First-principles data

r²SCAN+U predicts that tetragonal Fe₂SiO₅ (I4₁/amd, tetragonal) has a largest altermagnetic splitting of 0.55 eV, a mean altermagnetic splitting of 0.103 eV and a lead of the best altermagnetic order over the best other of 14.6 meV per magnetic atom.